rhombohedral Ga4NP2As (#160) / GFN1-xTB (tight binding) / unit-cell volume (hexagonal axes): 492.4 Å³ / number of atoms in the cell: 24
monoclinic TiVSi2C4 (#6) / DFT-LDA / unit cell volume (Z = 1): 87.87 Å³
trigonal HfSSe (#156) / DFT-LDA / unit cell volume: 65.80 Å³ / number of formula units Z: 1
trigonal Rb3Ag2NpBr9 (#164) / r²SCAN+rVV10 / volume of the unit cell (Z = 1): 514.4 Å³
NaCl-type InSe / r2SCAN meta-GGA / unit-cell volume (Z = 4): 201.2 Å³
Ti2In (P63/mmc) / r2SCAN meta-GGA / cell volume V: 110.6 Å³ / number of atoms in the cell: 6
cubic Sc2N (#227) / r2SCAN meta-GGA / volume of the unit cell: 763.2 Å³ / number of formula units Z: 16 / volume per atom: 15.90 Å³
hexagonal TiWCo6 (#187) / EAM (force field) / unit-cell volume (8 atoms): 99.18 Å³
monoclinic HgMnF5 (#14) / PBE+U / cell volume: 430.9 Å³ / number of atoms in the cell: 28 / volume per atom: 15.39 Å³
monoclinic Mg3Sc2SiO8 (#8) / DFT (PBEsol) / unit cell volume: 305.2 Å³ / number of formula units Z: 2
monoclinic Hf2ZrSnSe7S (#8) / rev-vdW-DF2 / cell volume: 618.4 Å³ / number of formula units Z: 2 / volume per atom: 25.77 Å³
cubic ZrPt3B (#221) / rSCAN / cell volume V (5 atoms): 77.17 Å³
orthorhombic MnCo2NiAl4 (#65) / DFT (PBEsol) / unit cell volume: 373.9 Å³ / number of formula units Z: 4
tetragonal SrCaNb2O6 (#121) / DFT (PBEsol) / conventional cell volume: 251.3 Å³ / number of formula units Z: 2
rhombohedral Mg5S3Se2 (#160) / DFT (PBE) / unit cell volume (hexagonal axes): 735.7 Å³ / number of formula units Z: 3
orthorhombic Pb3CdTe4 (#74) / DFT (PBEsol) / conventional cell volume: 1022 Å³ / number of atoms in the cell: 32 / volume per atom: 31.94 Å³
monoclinic Cs24O7Te4 (#6) / r²SCAN+rVV10 / volume of the unit cell (35 atoms): 1659 Å³
orthorhombic NbOsAs (#62) / DFT (PBE) / conventional cell volume (Z = 4): 189.2 Å³
rhombohedral LiScO2 (#166) / r²SCAN+D3(BJ) / unit cell volume (hexagonal axes, Z = 3): 148.0 Å³
rhombohedral In5P2As3 (#160) / PET-OMAD-S (machine-learned potential) / conventional cell volume (hexagonal axes): 812.4 Å³ / number of formula units Z: 3 / volume per atom: 27.08 Å³
monoclinic Hf2ZrTaTi8 (#12) / HSE12s / unit cell volume: 448.1 Å³ / number of atoms in the cell: 24
orthorhombic GaAl2Sb3 (#44) / DFT (PBEsol) / cell volume: 349.1 Å³ / number of atoms in the cell: 12
CoPd2Ni (Cmmm) / EAM (force field) / unit cell volume: 210.5 Å³ / number of formula units Z: 4
monoclinic La5Se2S5 (#12) / r2SCAN meta-GGA / unit cell volume: 669.4 Å³ / number of atoms in the cell: 24